First-principles data

r2SCAN run on Cu2SiSeS2 in Imm2, at 600 K finished: cutoff frequency for 50% of the phonon heat transport in 100 nm grains = 46 cm-1, cutoff frequency for 90% of the phonon heat transport in 100 nm grains = 284 cm-1
r2SCAN+U run on Ruddlesden-Popper Sr3Fe2O6, temp. 300 K finished: cutoff frequency for 50% of the phonon heat transport in 100 nm grains = 94 cm-1, cutoff frequency for 90% of the phonon heat transport in 100 nm grains = 351 cm-1
r2SCAN run on Nd1 O4 Ta1 in P2/c, No. 13, temp. 600 K finished: cutoff frequency for 50% of the phonon heat transport in 100 nm grains = 82 cm-1, cutoff frequency for 90% of the phonon heat transport in 100 nm grains = 418 cm-1
r2SCAN run on Er4 F1 Na5 O16 Si4 in I-4, No. 82, temp. 300 K finished: cutoff frequency for 50% of the phonon heat transport in 100 nm grains = 56 cm-1, cutoff frequency for 90% of the phonon heat transport in 100 nm grains = 227 cm-1
r2SCAN+rVV10 run on BaS2 in I4/mcm, at 300 K finished: cutoff frequency for 50% of the phonon heat transport in 100 nm grains = 61 cm-1, cutoff frequency for 90% of the phonon heat transport in 100 nm grains = 112 cm-1
r2SCAN+U run on VP2O7 in P21, at 600 K finished: cutoff frequency for 50% of the phonon heat transport in 100 nm grains = 92 cm-1, cutoff frequency for 90% of the phonon heat transport in 100 nm grains = 391 cm-1
r2SCAN run on C4 Sc3 in P4/mnc, No. 128, temp. 300 K finished: cutoff frequency for 50% of the phonon heat transport in 100 nm grains = 101 cm-1, cutoff frequency for 90% of the phonon heat transport in 100 nm grains = 216 cm-1
r2SCAN+rVV10 run on CdZnSn2As4 in I-4, at 600 K finished: cutoff frequency for 50% of the phonon heat transport in 100 nm grains = 42 cm-1, cutoff frequency for 90% of the phonon heat transport in 100 nm grains = 104 cm-1
r2SCAN run on δ′-Ti2N, temp. 300 K finished: cutoff frequency for 50% of the phonon heat transport in 100 nm grains = 151 cm-1, cutoff frequency for 90% of the phonon heat transport in 100 nm grains = 260 cm-1
r2SCAN+rVV10 run on Au1 Sb1 Se1 in Cm, No. 8, temp. 300 K finished: cutoff frequency for 50% of the phonon heat transport in 100 nm grains = 46 cm-1, cutoff frequency for 90% of the phonon heat transport in 100 nm grains = 73 cm-1
r2SCAN run on Fe2 Mg1 O6 S2 Sr4 in P-4m2, No. 115, temp. 600 K finished: cutoff frequency for 50% of the phonon heat transport in 100 nm grains = 85 cm-1, cutoff frequency for 90% of the phonon heat transport in 100 nm grains = 350 cm-1
r2SCAN+rVV10 run on Sr4CaS5 in I4/mmm, at 300 K finished: cutoff frequency for 50% of the phonon heat transport in 100 nm grains = 86 cm-1, cutoff frequency for 90% of the phonon heat transport in 100 nm grains = 148 cm-1